* K2Zn(SO4)2·6H2O Tutton salt: r2SCAN shifted to the HSE06 gap zero-frequency electronic refractive index 1.50, ε_inf 2.26, real part of the complex refractive index at 589 nm 1.51, double refraction at long wavelengths 0.011, birefringence (λ = 589 nm) 0.012, Abbe number 85 [lab value: refractive index = 1.4969 (at 589 nm, greatest principal value, 298 K), size of the birefringence = 0.0194 (monoclinic Tutton's salt, single crystal, at 589 nm)]
* ordered CsBr0.8Cl0.2 (space group Immm, no. 71): r2SCAN+rVV10 shifted to the HSE06 gap zero-frequency electronic refractive index 1.61, ε_inf 2.60, real part of the complex refractive index at 589 nm 1.64, double refraction at long wavelengths 0.001, birefringence (λ = 589 nm) 0.001, Abbe number 39
* C10H8Cl2HgN2S2 (space group C2/c, no. 15): r2SCAN+rVV10 shifted to the HSE06 gap zero-frequency electronic refractive index 1.85, ε_inf 3.42, real part of the complex refractive index at 589 nm 1.90, double refraction at long wavelengths 0.191, birefringence (λ = 589 nm) 0.206, Abbe number 21
* LaAl3Br12 (space group P3_121, no. 152): r2SCAN+rVV10 shifted to the HSE06 gap zero-frequency electronic refractive index 1.72, ε_inf 2.95, real part of the complex refractive index at 589 nm 1.74, double refraction at long wavelengths 0.002, birefringence (λ = 589 nm) 0.003, Abbe number 39
* C2H6ClCuSe (space group P2_1/c, no. 14): r2SCAN+rVV10 shifted to the HSE06 gap zero-frequency electronic refractive index 1.82, ε_inf 3.33, real part of the complex refractive index at 589 nm 1.86, double refraction at long wavelengths 0.009, birefringence (λ = 589 nm) 0.011, Abbe number 29
* Mg(NH3)2I2 (space group C2/m, no. 12): r2SCAN+rVV10 shifted to the HSE06 gap zero-frequency electronic refractive index 1.81, ε_inf 3.29, real part of the complex refractive index at 589 nm 1.85, double refraction at long wavelengths 0.072, birefringence (λ = 589 nm) 0.078, Abbe number 30
* NaVCl4 (space group C2/c, no. 15): r2SCAN+U+rVV10 shifted to the HSE06 gap zero-frequency electronic refractive index 1.81, ε_inf 3.28, real part of the complex refractive index at 589 nm 1.87, double refraction at long wavelengths 0.123, birefringence (λ = 589 nm) 0.160, absorption threshold for vertical transitions at α = 1 μm⁻¹ 2.88 eV
* C7H15ClN2O4 (space group P1): r2SCAN+rVV10 shifted to the HSE06 gap zero-frequency electronic refractive index 1.60, ε_inf 2.57, real part of the complex refractive index at 589 nm 1.62, double refraction at long wavelengths 0.007, birefringence (λ = 589 nm) 0.007, Abbe number 76
* SrFeRhO6 (space group P312, no. 149): r2SCAN+U shifted to the HSE06 gap zero-frequency electronic refractive index 2.70, ε_inf 7.31, real part of the complex refractive index at 589 nm 3.14, double refraction at long wavelengths 0.428, birefringence (λ = 589 nm) 0.334, absorption threshold for vertical transitions at α = 1 μm⁻¹ 1.56 eV
* C12H13N3O3 (space group P-1, no. 2): r2SCAN+rVV10 shifted to the HSE06 gap zero-frequency electronic refractive index 2.00, ε_inf 4.00, real part of the complex refractive index at 589 nm 2.43, double refraction at long wavelengths 0.899, birefringence (λ = 589 nm) 1.743, absorption threshold for vertical transitions at α = 1 μm⁻¹ 2.35 eV
* C6H6N2O3 (space group P-1): r2SCAN+rVV10 shifted to the HSE06 gap zero-frequency electronic refractive index 1.72, ε_inf 2.95, real part of the complex refractive index at 589 nm 1.76, double refraction at long wavelengths 0.441, birefringence (λ = 589 nm) 0.492, Abbe number 25
* Ba2SrReO6 (space group R-3, no. 148): r2SCAN shifted to the HSE06 gap zero-frequency electronic refractive index 2.77, ε_inf 7.67, double refraction at long wavelengths 0.301, birefringence (λ = 589 nm) 0.344, absorption threshold for vertical transitions at α = 1 μm⁻¹ 1.41 eV, theoretical excess of the optical onset over the energy gap 0.11 eV
* LiEuSiO4 (space group P2_1/c, no. 14): r2SCAN shifted to the HSE06 gap zero-frequency electronic refractive index 1.72, ε_inf 2.96, real part of the complex refractive index at 589 nm 1.75, double refraction at long wavelengths 0.055, birefringence (λ = 589 nm) 0.066, Abbe number 28
* Cs2KBi2Br9 (space group P-3m1, no. 164): r2SCAN+rVV10 shifted to the HSE06 gap zero-frequency electronic refractive index 2.06, ε_inf 4.26, real part of the complex refractive index at 589 nm 2.20, double refraction at long wavelengths 0.002, birefringence (λ = 589 nm) 0.003, Abbe number 9.9
* Rb2Mo2O7 (space group P-1, no. 2): r2SCAN shifted to the HSE06 gap zero-frequency electronic refractive index 1.89, ε_inf 3.56, real part of the complex refractive index at 589 nm 1.93, double refraction at long wavelengths 0.095, birefringence (λ = 589 nm) 0.110, Abbe number 28
* Cs2Ag2TiSe4 (space group C222, no. 21): r2SCAN+rVV10 shifted to the HSE06 gap zero-frequency electronic refractive index 2.33, ε_inf 5.42, real part of the complex refractive index at 589 nm 2.53, double refraction at long wavelengths 0.062, birefringence (λ = 589 nm) 0.081, absorption threshold for vertical transitions at α = 1 μm⁻¹ 2.71 eV
* AcSeF (space group P6_3/mmc, no. 194): r2SCAN shifted to the HSE06 gap zero-frequency electronic refractive index 2.24, ε_inf 5.02, real part of the complex refractive index at 589 nm 2.33, double refraction at long wavelengths 0.069, birefringence (λ = 589 nm) 0.080, Abbe number 17
* C22H18N4O4 (space group P-1, no. 2): r2SCAN+rVV10 shifted to the HSE06 gap zero-frequency electronic refractive index 1.93, ε_inf 3.73, real part of the complex refractive index at 589 nm 2.04, double refraction at long wavelengths 0.539, birefringence (λ = 589 nm) 0.614, absorption threshold for vertical transitions at α = 1 μm⁻¹ 2.78 eV
* C20H30Se (space group C2, no. 5): r2SCAN+rVV10 shifted to the HSE06 gap zero-frequency electronic refractive index 1.70, ε_inf 2.88, real part of the complex refractive index at 589 nm 1.72, double refraction at long wavelengths 0.121, birefringence (λ = 589 nm) 0.143, Abbe number 35
* Na2CeTbSe4 (space group P2/m, no. 10): r2SCAN+rVV10 shifted to the HSE06 gap zero-frequency electronic refractive index 2.18, ε_inf 4.74, real part of the complex refractive index at 589 nm 2.26, double refraction at long wavelengths 0.111, birefringence (λ = 589 nm) 0.132, absorption threshold for vertical transitions at α = 1 μm⁻¹ 2.89 eV
* Cs2K3TlCl6 (space group C2/m): r2SCAN+rVV10 shifted to the HSE06 gap zero-frequency electronic refractive index 1.65, ε_inf 2.73, real part of the complex refractive index at 589 nm 1.68, double refraction at long wavelengths 0.010, birefringence (λ = 589 nm) 0.011, Abbe number 35
* K3AgH4 (space group Imm2, no. 44): r2SCAN shifted to the HSE06 gap zero-frequency electronic refractive index 1.86, ε_inf 3.45, real part of the complex refractive index at 589 nm 1.97, double refraction at long wavelengths 0.051, birefringence (λ = 589 nm) 0.086, Abbe number 9.5
* Cu2Se3O6 (space group P-1, no. 2): r2SCAN+rVV10 shifted to the HSE06 gap zero-frequency electronic refractive index 3.25, ε_inf 10.6, real part of the complex refractive index at 589 nm 2.39, double refraction at long wavelengths 0.939, birefringence (λ = 589 nm) 0.777, absorption threshold for vertical transitions at α = 1 μm⁻¹ 0.71 eV
* ThPaN3 (space group Pnma, no. 62): r2SCAN shifted to the HSE06 gap zero-frequency electronic refractive index 2.77, ε_inf 7.65, real part of the complex refractive index at 589 nm 2.93, double refraction at long wavelengths 0.115, birefringence (λ = 589 nm) 0.133, Abbe number 14